Computed values

VCsI6 (C2/m, #12) by PET-OMat-S (machine-learned potential) -> formation energy from the elements -0.72 eV/atom
ThCu2K2Te4 (C2/m, #12) by r2SCAN+rVV10 -> formation energy from the elements -1.00 eV/atom
In2B3P2Sb3 (R3m, #160) by r²SCAN -> formation energy from the elements 0.25 eV/atom
ScAs3S6 (P2_1/m, #11) by r2SCAN+rVV10 -> formation energy from the elements -0.62 eV/atom
C6H7NO3 (P2_1/m, #11) by MACE-MPA-0+D3(BJ) (machine-learned potential) -> formation energy from the elements -0.40 eV/atom
C15H17N5S2 (P-1, #2) by r2SCAN+rVV10 -> formation energy from the elements -0.03 eV/atom
alpha-manganomanganic oxide by BEEF-vdW, with its ensemble's spread -> formation energy from the elements -1.75 eV/atom; vs measured: formation enthalpy = -1387 kJ/mol (298 K)
CsGaHP3O10 (C2) by r²SCAN -> formation energy from the elements -2.27 eV/atom
Ga2CuCaBa2F14 (C2/c, #15) by r2SCAN+U -> formation energy from the elements -3.42 eV/atom
IrCeSi (I4_1md, #109) by optB86b-vdW (remark: doubtful: it includes the strain energy of another functional's geometry) -> formation energy from the elements -0.90 eV/atom
K2Li(NH2)3 (P42/m) by r²SCAN -> formation energy from the elements -0.48 eV/atom
wurtzite-stannite SnHgAg2S4 by r2SCAN+rVV10 -> formation energy from the elements -0.29 eV/atom
PdPt2Bi2 (R-3m) by MS1 -> formation energy from the elements -0.24 eV/atom
SrNiCo2F8 (P2/m) by r2SCAN+U -> formation energy from the elements -2.75 eV/atom
Mo3BaS3 (P6_3/m, #176) by r²SCAN -> formation energy from the elements -1.08 eV/atom
SnTi3C (Pm-3m, #221) by PET-OMAD-S (machine-learned potential) -> formation energy from the elements -0.71 eV/atom
MoWVSi6 (Fmm2, #42) by vdW-DF-cx (remark: doubtful: it includes the strain energy of another functional's geometry) -> formation energy from the elements -0.46 eV/atom
Y7SbSe5 (Cmcm, #63) by r2SCAN+rVV10 -> formation energy from the elements -1.80 eV/atom
PbGaCa (P6_3/mmc, #194) by SevenNet-l3i5 (machine-learned potential) -> formation energy from the elements -0.37 eV/atom
AlGa3P4 (I-42m, #121) by HSE06 -> formation energy from the elements -0.57 eV/atom
Au4SiP8 (I4_1/a, #88) by r²SCAN -> formation energy from the elements -0.08 eV/atom
InB3P4 (P-4m2, #115) by MACE-MPA-0 (machine-learned potential) -> formation energy from the elements -0.16 eV/atom
Sn3InY2 (Amm2, #38) by r2SCAN+rVV10 -> formation energy from the elements -0.66 eV/atom
Hf2SrBaN4 (Pbca, #61) by r²SCAN -> formation energy from the elements -1.53 eV/atom
Pb3SnSSe3 (Cm) by optB86b-vdW (remark: doubtful: it includes the strain energy of another functional's geometry) -> formation energy from the elements -0.57 eV/atom
C22H18N4O2S2 (P-1, #2) by r2SCAN+rVV10 -> formation energy from the elements -0.10 eV/atom
Ta2HfN (P4/nmm, #129) by r²SCAN -> formation energy from the elements -0.91 eV/atom
EuSeO3 (Pnma) by r²SCAN -> formation energy from the elements -1.99 eV/atom
LaAu2 (Imma) by HSE06 (remark: doubtful: it includes the strain energy of another functional's geometry) -> formation energy from the elements -0.83 eV/atom
Ti2Hf2P5 (C2/m, #12) by r²SCAN -> formation energy from the elements -1.10 eV/atom
Pb4SSe3 (P4/mmm) by PET-OMAD-S (machine-learned potential) -> formation energy from the elements -0.53 eV/atom
V5N6 (P6_3/mcm, #193) by r²SCAN -> formation energy from the elements -1.17 eV/atom